Calculated properties

With PBEsol, we obtain for Pt2Ga3 (P-3m1, trigonal) a unit cell volume of 81.38 Å³ and a number of formula units Z of 1.
Calculations on Cd3Se2Te (P3m1) with Stillinger-Weber (force field) yield a unit cell volume of 178.1 Å³, a number of formula units Z of 1 and a volume per atom of 29.68 Å³.
With r2SCAN, we obtain for Ga2Si2S7 (C2/m, monoclinic) a unit cell volume of 478.1 Å³ and a number of atoms in the cell of 22.
Calculations on KGeI3 (R3m, rhombohedral) with WC yield a unit cell volume (hexagonal axes, 15 atoms) of 592.8 Å³ and a volume per atom of 39.52 Å³.
Calculations on MgMnPt2N (P4/mmm, tetragonal) with LAK (remark: not the ground state; doubtful) yield a unit cell volume (Z = 1) of 73.65 Å³.
Calculations on Ni8Ga (I4/mmm, tetragonal) with PET-OMat-S (machine-learned potential) yield a unit cell volume of 198.6 Å³ and a number of formula units Z of 2.
Calculations on HfTi5O6 (P-62m, hexagonal) with r2SCAN yield a unit cell volume (12 atoms) of 127.0 Å³ and a volume per atom of 10.58 Å³.
With Stillinger-Weber (force field), we obtain for Cd2TeSe (P6_3mc, hexagonal) a unit cell volume of 245.8 Å³ and a number of formula units Z of 2.
With MACE-MPA-0 (machine-learned potential), we obtain for Co2Zn2SnSi (Amm2, orthorhombic) a unit cell volume of 185.0 Å³ and a number of formula units Z of 2.
Calculations on La2Zn6Ge3 (P-62m) with r2SCAN yield a unit cell volume (11 atoms) of 210.9 Å³ and a volume per atom of 19.17 Å³.
Calculations on GeSb2S4 (I-4m2, tetragonal) with LDA yield a unit cell volume of 309.2 Å³ and a number of atoms in the cell of 14.
Calculations on Ba2AuSb (Fm-3m) with r2SCAN yield a unit cell volume (Z = 4) of 565.2 Å³.
With r2SCAN, we obtain for hollandite TiO2 (I4/m, tetragonal) a unit cell volume of 308.8 Å³, a number of atoms in the cell of 24 and a volume per atom of 12.87 Å³.
With AM05, we obtain for full-Heusler Pd2TiSn a unit cell volume of 258.7 Å³ and a number of formula units Z of 4.
Calculations on Sr(OH)2 (Cmc21) with r2SCAN+rVV10 yield a unit cell volume of 226.4 Å³ and a number of formula units Z of 4.
Calculations on TiSn2As4 (P-3m1) with r2SCAN+rVV10 yield a unit cell volume of 179.2 Å³ and a number of formula units Z of 1.